Calculated properties

Nb1 Se4 Tl3 [I-43m, #217] was studied in r²SCAN's bands fitted to HSE06's (with spin-orbit coupling), where its band gap used in the calculation (HSE06 with spin-orbit coupling) equals 2.26 eV.